Simulation summary

compound	method	result
antifluorite K$_2$Te(111)/cubic AlP(110) heterointerface	r²SCAN+rVV10 with HSE06 band edges	hole barrier from K$_2$Te into AlP 1.72 eV; electron barrier from AlP into K$_2$Te 2.24 eV
tetragonal CaHCl(001)/tetragonal Bi$_2$O$_2$Se(101) heterointerface	r²SCAN+rVV10 with HSE06 band edges	hole barrier from CaHCl into Bi$_2$O$_2$Se -2.29 eV; electron barrier from Bi$_2$O$_2$Se into CaHCl 1.69 eV